Calculated properties

r²SCAN run on CaPtAuIn2 (P4/nmm) finished: EFG V_zz (Ca) = 1.97 ×10²¹ V/m², EFG asymmetry (Ca) = 0.00, Ca quadrupolar coupling constant C_Q (absolute value) = 1.94 MHz, highest Ca NQR frequency = 0.415 MHz
r2SCAN+U run on Pt3CoO6 (Cmmm) finished: EFG V_zz (Co) = 7.97 ×10²¹ V/m², EFG asymmetry (Co) = 0.08, Co quadrupolar coupling constant C_Q (absolute value) = 80.9 MHz, highest Co NQR frequency = 17.3 MHz
r2SCAN+rVV10 run on NbAgK2S4 (Fddd) finished: EFG V_zz (K) = 1.42 ×10²¹ V/m², EFG asymmetry (K) = 0.94, K quadrupolar coupling constant C_Q (absolute value) = 2.07 MHz, highest K NQR frequency = 1.18 MHz, EFG V_zz (Ag) = -5.73 ×10²¹ V/m², EFG asymmetry (Ag) = 0.30
r²SCAN run on CaIr2Al2 (P4/mbm) finished: EFG V_zz (Ca) = 9.71 ×10²¹ V/m², EFG asymmetry (Ca) = 0.00, Ca quadrupolar coupling constant C_Q (absolute value) = 9.58 MHz, highest Ca NQR frequency = 2.05 MHz, EFG V_zz (Al) = -1.18 ×10²¹ V/m², EFG asymmetry (Al) = 0.36
r2SCAN+rVV10 run on AuCeTlSe3 (Cmcm) finished: EFG V_zz (Tl) = -3.70 ×10²¹ V/m², EFG asymmetry (Tl) = 0.99
r2SCAN+U run on Np3Tl2TeO12 (P-1) finished: EFG V_zz (Tl) = -15.4 ×10²¹ V/m², EFG asymmetry (Tl) = 0.43, EFG V_zz (Te) = 8.61 ×10²¹ V/m², EFG asymmetry (Te) = 0.34
r²SCAN run on Sn3Pt4PdCa2 (P-4m2) finished: EFG V_zz (Ca) = 3.10 ×10²¹ V/m², EFG asymmetry (Ca) = 0.11, Ca quadrupolar coupling constant C_Q (absolute value) = 3.05 MHz, highest Ca NQR frequency = 0.654 MHz, EFG V_zz (Pd) = -3.78 ×10²¹ V/m², EFG asymmetry (Pd) = 0.00
r2SCAN+rVV10 run on Th3P4-type Th3As4 finished: EFG V_zz (Th) = 3.40 ×10²¹ V/m², EFG asymmetry (Th) = 0.00, Th quadrupolar coupling constant C_Q (absolute value) = 256 MHz, highest Th NQR frequency = 76.8 MHz, EFG V_zz (As) = -1.07 ×10²¹ V/m², EFG asymmetry (As) = 0.00